DFT results

Q: What does r2SCAN with HSE06 band edges give for V_Sb in GaIr2Nb2Sb (I-42d)?
A: The zero-phonon line (ZPL) for hole capture at q = 0 is 0.50 eV, the Franck-Condon shift d_FC for capture of a hole by a center of charge 0 is 0.07 eV, the free-to-bound emission peak (radiative hole capture, initial q = 0) is 0.43 eV and the emission FWHM at 300 K for hole capture in charge state 0 is 0.14 eV.

Task: estimate the r2SCAN+rVV10 with HSE06 band edges result for Sb_Ge in CdCu2GeTe3S (Cm).
Answer: zero-phonon line (ZPL) for hole capture at q = 0 0.55 eV, Franck-Condon shift d_FC for capture of a hole by a center of charge 0 0.12 eV, avg. phonon energy (h⁺ capture at q = 0) 19 meV, Huang–Rhys factor S (lower bound, hole capture, q = 0) 6.2, classical barrier ΔE_b for non-radiative hole capture in the 0 charge state 0.38 eV and free-to-bound emission peak (radiative hole capture, initial q = 0) 0.43 eV